Calculated properties

| compound | space group | system | functional | cubic anharmonic force as a percentage of the harmonic force at classical thermal displacements | four-phonon percentage of the total scattering rate of heat-carrying phonons | coherence contribution to lattice thermal conductivity in percent |
|---|---|---|---|---|---|---|
| RhSn2 | Cmce | at 300 K | r2SCAN meta-GGA | 20 | 6 | 6 |